DFT results

[r²SCAN+U+rVV10] hexagonal RbMnBr₃ [P6₃/mmc, #194] (remark: elastically unstable): ρ_calc = 4.13 g/cm³; vs expt.: density 4 g/cm³ (CsNiCl3 type, X-ray diffraction)